Calculated properties

La3IrPd (C2/m) was studied in r²SCAN, where its energy above the convex hull equals 50 meV atom⁻¹, its cohesive energy (E_coh) equals 5.30 eV per atom, its electronic density of states at the Fermi level N(EF) equals 0.79 per eV per atom, its bare electronic specific heat coefficient γ equals 9.35 mJ/(mol K²), its density equals 7.65 g/cc and its SOC-corrected formation energy equals -0.681 eV per atom.

orthorhombic AlCo2Rh2Ti2Zn (Pmmm) was studied in PBEsol+DMFT, where its γ equals 14.376 mJ/(mol K²).

Within r²SCAN, rhombohedral Ba8Pd4Pt (R-3m) is found to have an energy above the convex hull of 30 meV atom⁻¹, a cohesive energy (E_coh) of 3.48 eV per atom, an electronic density of states at the Fermi level N(EF) of 0.44 per eV per atom, a bare electronic specific heat coefficient γ of 13.7 mJ/(mol K²), a density of 5.30 g/cc and a SOC-corrected formation energy of -0.511 eV per atom.

orthorhombic Cu3La4Rh (Pmm2) was studied in r²SCAN, where its energy above the convex hull equals 33 meV atom⁻¹, its cohesive energy (E_coh) equals 4.42 eV per atom, its electronic density of states at the Fermi level N(EF) equals 0.80 per eV per atom, its bare electronic specific heat coefficient γ equals 15.12 mJ/(mol K²) and its density equals 7.12 g/cc.

Within r²SCAN, tetragonal CuORb (I4/mmm) is found to have a Cv(50 K) of 27.9 J/(mol K), a Cv(100 K) of 45.3 J/(mol K), a Cv(200 K) of 58.8 J/(mol K), a Cv(298 K) of 65.4 J/(mol K), a Cv(600 K) of 72.0 J/(mol K) and a Cv(1000 K) of 73.8 J/(mol K).

Within r²SCAN, tetragonal InRu2Y2 (P4/mbm) is found to have an energy above the convex hull of 58 meV atom⁻¹, a cohesive energy (E_coh) of 5.05 eV per atom, an electronic density of states at the Fermi level N(EF) of 0.57 per eV per atom, a bare electronic specific heat coefficient γ of 6.75 mJ/(mol K²) and a density of 7.74 g/cc.

orthorhombic Cu3F8Ge (C222) was studied in r2SCAN+U, where its energy above the convex hull equals 116 meV atom⁻¹, its electronic density of states at the Fermi level N(EF) equals 0.45 per eV per atom, its bare electronic specific heat coefficient γ equals 12.7 mJ/(mol K²) and its density equals 4.19 g/cc.

Within r²SCAN, orthorhombic La2Pd3Sn5 (Ibam) is found to have an energy above the convex hull of 0.0 meV atom⁻¹, a cohesive energy (E_coh) of 4.44 eV per atom, an electronic density of states at the Fermi level N(EF) of 0.33 per eV per atom, a bare electronic specific heat coefficient γ of 7.8 mJ/(mol K²), a density of 8.38 g/cc and a SOC-corrected formation energy of -0.792 eV per atom.

Within r²SCAN, tetragonal As2CaCoFe (I-4m2) is found to have an energy above the convex hull of 98 meV atom⁻¹, a cohesive energy (E_coh) of 4.00 eV per atom, an electronic density of states at the Fermi level N(EF) of 0.49 per eV per atom, a bare electronic specific heat coefficient γ of 5.70 mJ/(mol K²) and a density of 5.74 g/cc.

monoclinic Ge4Y2Zr3 (P21/c) was studied in r²SCAN, where its energy above the convex hull equals 0.0 meV atom⁻¹, its cohesive energy (E_coh) equals 5.52 eV per atom, its electronic density of states at the Fermi level N(EF) equals 0.61 per eV per atom, its bare electronic specific heat coefficient γ equals 12.87 mJ/(mol K²) and its density equals 6.53 g/cc.

tetragonal Hf2Mo (I4/mmm) was studied in PBEsol+DMFT, where its γ equals 10.086 mJ/(mol K²).

tetragonal CaGe4Mn4Y (P4/mmm) was studied in r²SCAN, where its energy above the convex hull equals 1 meV atom⁻¹, its cohesive energy (E_coh) equals 4.01 eV per atom, its electronic density of states at the Fermi level N(EF) equals 0.28 per eV per atom, its bare electronic specific heat coefficient γ equals 6.7 mJ/(mol K²) and its density equals 5.74 g/cc.

Within r²SCAN, YIn2 (P6/mmm) is found to have an energy above the convex hull of 48 meV atom⁻¹, a cohesive energy (E_coh) of 3.52 eV per atom, an electronic density of states at the Fermi level N(EF) of 0.45 per eV per atom, a bare electronic specific heat coefficient γ of 3.15 mJ/(mol K²) and a density of 7.00 g/cc.

orthorhombic Ge2IrY (Immm) was studied in r²SCAN, where its Cv(50 K) equals 31.6 J/(mol K), its Cv(100 K) equals 66.8 J/(mol K), its Cv(200 K) equals 88.8 J/(mol K), its Cv(298 K) equals 94.8 J/(mol K), its Cv(600 K) equals 98.4 J/(mol K) and its Cv(1000 K) equals 99.2 J/(mol K).

hexagonal B6Ba2FNa3O12 (P63/m) was studied in r²SCAN, where its 50 K vibrational entropy equals 41 J/(mol K), its 100 K vibrational entropy equals 134 J/(mol K), its 200 K vibrational entropy equals 310 J/(mol K), its 298 K vibrational entropy equals 451 J/(mol K), its 600 K vibrational entropy equals 763 J/(mol K) and its 1000 K vibrational entropy equals 1034 J/(mol K).

orthorhombic InNOZn (Pmc21) was studied in r²SCAN, where its Cv(50 K) equals 18.0 J/(mol K), its Cv(100 K) equals 39.2 J/(mol K), its Cv(200 K) equals 65.6 J/(mol K), its Cv(298 K) equals 79.6 J/(mol K), its Cv(600 K) equals 93.6 J/(mol K) and its Cv(1000 K) equals 97.6 J/(mol K).

Within r²SCAN, orthorhombic PRuSc2 (Amm2) is found to have an energy above the convex hull of 121 meV atom⁻¹, a cohesive energy (E_coh) of 5.44 eV per atom, an electronic density of states at the Fermi level N(EF) of 0.55 per eV per atom, a bare electronic specific heat coefficient γ of 5.24 mJ/(mol K²) and a density of 5.26 g/cc.

Within r2SCAN, quasi-harmonic to first order, at constant pressure, with the electrons' part, if any, tetragonal AgCu2PSe4 (I-42m) is found to have a Cp(300 K) from r2SCAN of 189.6 J/(mol K).

cubic BiNiSe (P213) was studied in r²SCAN, where its energy above the convex hull equals 15 meV atom⁻¹, its cohesive energy (E_coh) equals 3.40 eV per atom, its electronic density of states at the Fermi level N(EF) equals 0.50 per eV per atom, its bare electronic specific heat coefficient γ equals 3.51 mJ/(mol K²), its density equals 9.57 g/cc and its SOC-corrected formation energy equals -0.215 eV per atom.

Within r²SCAN, monoclinic N6Np2PuU3 (C2/m) is found to have an energy above the convex hull of 6 meV atom⁻¹, a cohesive energy (E_coh) of 6.31 eV per atom, an electronic density of states at the Fermi level N(EF) of 0.56 per eV per atom, a bare electronic specific heat coefficient γ of 15.7 mJ/(mol K²), a density of 14.09 g/cc and a SOC-corrected formation energy of -1.584 eV per atom.

Within r²SCAN, monoclinic MgPdSr4 (C2/c) is found to have an energy above the convex hull of 73 meV atom⁻¹, a cohesive energy (E_coh) of 2.37 eV per atom, an electronic density of states at the Fermi level N(EF) of 0.80 per eV per atom, a bare electronic specific heat coefficient γ of 11.22 mJ/(mol K²) and a density of 3.37 g/cc.

Within r2SCAN+rVV10, rhombohedral In2Nb2S6Zr (R32) is found to have an energy above the convex hull of 84 meV atom⁻¹, a cohesive energy (E_coh) of 5.11 eV per atom, an electronic density of states at the Fermi level N(EF) of 0.44 per eV per atom, a bare electronic specific heat coefficient γ of 11.3 mJ/(mol K²) and a density of 4.71 g/cc.

SrPt2Sb2 (P4/nmm) was studied in r²SCAN, where its energy above the convex hull equals 2 meV atom⁻¹, its cohesive energy (E_coh) equals 4.50 eV per atom, its electronic density of states at the Fermi level N(EF) equals 0.51 per eV per atom, its bare electronic specific heat coefficient γ equals 5.95 mJ/(mol K²), its density equals 10.24 g/cc and its SOC-corrected formation energy equals -0.816 eV per atom. Measurements on SrPt2Sb2 (phase not stated) find a Sommerfeld coefficient of 9.2 mJ/(mol K²) (polycrystal, arc-melted; structure differs from tetragonal CaBe2Ge2 type).

rhombohedral AuPdSrZn (R3m) was studied in r²SCAN, where its energy above the convex hull equals 83 meV atom⁻¹, its cohesive energy (E_coh) equals 3.32 eV per atom, its electronic density of states at the Fermi level N(EF) equals 0.32 per eV per atom, its bare electronic specific heat coefficient γ equals 3.00 mJ/(mol K²), its density equals 8.38 g/cc and its SOC-corrected formation energy equals -0.628 eV per atom.